According to r²SCAN+rVV10, arsenopyrite-type RuSbTe (P21/c) has a bulk modulus B0 of 123 GPa.